Calculated properties

With r²SCAN, we obtain for In₃Ir₂Sr₂ (C2/m, monoclinic) a mean Bader charge (Sr) of 1.34 e, a mean Bader charge (Ir) of -1.49 e and a mean Bader charge (In) of 0.10 e.